DFT results

Crystal  Space group  Functional  Result
IrCoFe$_{4}$Si$_{2}$  P$\bar{4}$m2, no. 115  r2SCAN  μ_Co 1.32 μB; μ_Ir 0.21 μB; μ_Si -0.06 μB
PuAl$_{2}$Br$_{8}$  C2/c, no. 15  r²SCAN+rVV10  μ_Pu 5.56 μB
KCuPuBr5  C2/c  r²SCAN+rVV10  μ_Cu -0.04 μB; μ_Pu 4.84 μB
Ce4OS6  P63mc  r2SCAN  μ_O -0.03 μB
Bi$_{2}$Ba$_{4}$N  I4/mmm, no. 139  r²SCAN+rVV10  μ_N 0.64 μB
CaCrNpO6  P-31c  r²SCAN+U  μ_Cr 2.34 μB; μ_Np 0.23 μB
Ti6RuAs2  P-62m  r2SCAN  μ_Ru -0.04 μB
NpInBr$_{4}$  C2/c, no. 15  r²SCAN+rVV10  μ_Np 3.73 μB
ordered Zr$_{0.5}$Ti$_{0.5}$Ag$_{2}$  P4/mmm, no. 123  r2SCAN  μ_Zr -0.44 μB; μ_Ti 0.83 μB
Cu$_{4}$Li$_{3}$F$_{12}$  Im$\bar{3}$, no. 204  r2SCAN  μ_Cu 0.92 μB; μ_F 0.11 μB
Rb3K3CrCl8  C2/m  r²SCAN+U+rVV10  μ_Cr 3.50 μB
Sc5MnCo6  Immm  r2SCAN  μ_Mn 3.37 μB
MnHgTe$_{2}$  R3m, no. 160  r²SCAN+rVV10  μ_Hg -0.08 μB; μ_Mn 3.71 μB
PdGeSbO6  C2/c  r2SCAN  μ_Pd 0.63 μB
Pd$_{4}$CoSc$_{5}$  P4/mmm, no. 123  r2SCAN  μ_Co 1.40 μB
MnIn5Br8  R3m  r²SCAN+U+rVV10  μ_Mn 4.39 μB
CaNiIr2Al4  R-3m  r2SCAN  μ_Ca 0.05 μB; μ_Ni 0.23 μB; μ_Ir 0.08 μB
Pt$_{2}$Ni  Cmcm, no. 63  r2SCAN  μ_Ni 1.01 μB
Co$_{9}$Nb$_{2}$Hf  R$\bar{3}$m, no. 166  r2SCAN  μ_Hf -0.33 μB; μ_Nb 0.05 μB
MnSrK$_{2}$F$_{6}$  P2$_{1}$/c, no. 14  r²SCAN+U  μ_Mn 4.28 μB
Mo2CrRh9  P4/mmm  r2SCAN  μ_Mo 0.15 μB; μ_Cr 3.01 μB
AlPtCaBa  R3m, no. 160  r²SCAN+rVV10  μ_Ba 0.10 μB; μ_Ca 0.03 μB; μ_Pt 0.04 μB
CuEu  Pm$\bar{3}$m, no. 221  r2SCAN  μ_Eu 6.87 μB; μ_Cu 0.08 μB
6H-perovskite Ru$_{2}$YbBa$_{3}$O$_{9}$  -  r2SCAN  μ_Yb 0.85 μB